Laboratory data

By experiment, one obtains for PbMoO4 (tetragonal, I41/a, 24 atoms per cell, single crystal) a volume of the conventional unit cell of 356.8 Å³.